DFT results

1. BiTi<sub>8</sub>O<sub>7</sub>(010) on hexagonal Si<sub>3</sub>N<sub>4</sub>(10-10): r2SCAN+rVV10 (remark: this method failed a lab check: work of separation) work of separation W<sub>sep</sub> 2.50 J m-2
2. Au(111) on Ba<sub>2</sub>ZnO<sub>3</sub>(010): r2SCAN+rVV10 (remark: this method failed a lab check: work of separation) work of separation W<sub>sep</sub> 0.66 J m-2
3. F-43m AlP(110) on I-42d CuGaS2(110): r2SCAN+rVV10 work of separation W<sub>sep</sub> 1.89 J m-2, shortest interatomic distance across the interface 2.23 Å, interface dipole (ID) -0.0602 eV
4. Ac<sub>2</sub>O<sub>3</sub>(0001) on InSe(0001) (P6<sub>3</sub>/mmc): r2SCAN+rVV10 work of separation W<sub>sep</sub> 0.38 J m-2, shortest interatomic distance across the interface 3.41 Å, interface dipole (ID) -0.03 eV
5. AlInN<sub>2</sub>(010) [wurtzite (10-10)] on GaP(100), fit 2: r2SCAN+rVV10 work of separation W<sub>sep</sub> 1.95 J m-2, shortest interatomic distance across the interface 1.90 Å, interface dipole (ID) -0.198 eV
6. I-42d CuPN2(110) on Pmn21 Cu2CdSiS4(010): r2SCAN+rVV10 work of separation W<sub>sep</sub> 0.695 J m-2, shortest interatomic distance across the interface 1.96 Å, interface dipole (ID) 0.444 eV
7. LaCd(100) on NbAs<sub>2</sub>(20-1), fit 2: r2SCAN+rVV10 work of separation W<sub>sep</sub> 3.00 J m-2, shortest interatomic distance across the interface 2.80 Å, junction contact potential -2.10 eV
8. hexagonal C(0001) on NdTe(100): r2SCAN+rVV10 work of separation W<sub>sep</sub> 0.58 J m-2, shortest interatomic distance across the interface 2.69 Å, junction contact potential 1.34 eV
9. BeTe(100) on MgF<sub>2</sub>(100): r2SCAN+rVV10 work of separation W<sub>sep</sub> 0.45 J m-2, shortest interatomic distance across the interface 1.56 Å, interface dipole (ID) 0.95 eV
10. cubic GeTe(100) on AgCl(100): r2SCAN+rVV10 work of separation W<sub>sep</sub> 0.52 J m-2, shortest interatomic distance across the interface 2.77 Å, interface dipole (ID) -0.73 eV
11. P63/mmc Co(10-10) on Cmcm ScSi(010): r2SCAN+rVV10 work of separation W<sub>sep</sub> 3.60 J m-2, shortest interatomic distance across the interface 2.29 Å, junction contact potential 2.17 eV
12. P-3m1 CaZn2As2(0001) on Fm-3m SrF2(111): r2SCAN+rVV10 work of separation W<sub>sep</sub> 0.854 J m-2, shortest interatomic distance across the interface 2.14 Å, interface dipole (ID) 1.49 eV
13. Ag(111) on Ti<sub>2</sub>GaN(0001): r2SCAN+rVV10 work of separation W<sub>sep</sub> 3.67 J m-2, shortest interatomic distance across the interface 2.86 Å, junction contact potential -0.497 eV
14. P(010) on HgCdO<sub>2</sub>(11-1): r2SCAN+rVV10 work of separation W<sub>sep</sub> 0.64 J m-2, shortest interatomic distance across the interface 1.51 Å, interface dipole (ID) -0.47 eV
15. WS<sub>2</sub>(0001) on Ar(111): r2SCAN+rVV10 work of separation W<sub>sep</sub> 0.155 J m-2, shortest interatomic distance across the interface 3.66 Å, interface dipole (ID) 0.0813 eV
16. Si(100) on CaO(100): r2SCAN+rVV10 work of separation W<sub>sep</sub> 0.843 J m-2, shortest interatomic distance across the interface 1.69 Å, interface dipole (ID) 2.66 eV